Sn$_{5}$PbSe$_{6}$ (C2/m, No. 12), +2.4% [001]/[010] shear strain | PET-OMat-S (machine-learned potential) | strain energy 1.235 meV per atom | shear stress σ$_{s}$ 0.590 GPa
strontium nitride iodide (Sr$_{2}$NI) (P6$_{3}$/mmc, No. 194) | DFT-HSE06 | calculated smallest direct gap 2.97 eV | calculated fundamental gap including spin–orbit effects 2.82 eV | calculated spin-orbit-corrected direct band-gap energy 2.95 eV
In$_{2}$GeTe(211) slab (I-42d, No. 122) | r2SCAN+rVV10 | γ$_{surf}$ 0.61 J m⁻²
GeSi$_{3}$C$_{3}$ (R3m, No. 160), under an applied pressure of 10 GPa | DFT-r2SCAN | volume 11.4 Å^3/atom
Sc3Cu8In (P3m1) | DFT-r2SCAN | mean Bader effective charge Q$_{B}$ of Sc 1.53 e | mean Bader effective charge Q$_{B}$ of Cu -0.57 e | mean Bader effective charge Q$_{B}$ of In -0.06 e
In$_{2}$Ni$_{2}$La(010) slab (C2/m, No. 12), spin-paired calculation | r2SCAN+rVV10 | work function Φ 3.98 eV
MnTl$_{2}$GeTe$_{4}$ (I-42m, No. 121) | r2SCAN+rVV10 | elastic constant C$_{11}$ 40.4 GPa | elastic constant C$_{12}$ 19.1 GPa | elastic constant C$_{13}$ 18.3 GPa | elastic constant C$_{33}$ 60.4 GPa | elastic constant C$_{44}$ 15.3 GPa | elastic constant C$_{66}$ 13.1 GPa
RbBrF$_{2}$ (R-3m, No. 166) | LDA (VWN) | directionally averaged hole effective mass (harmonic mean) 2.686 m0